Calculated properties

- NbMo₂Se₄Te₂ (Cm, monoclinic), nanosheet, 1L: rVV10 cleavage energy 0.45 J/m²
- TaMoReSe₆ (Cm, monoclinic), nanosheet, layer count 2: r²SCAN+rVV10 cleavage energy 0.38 J/m²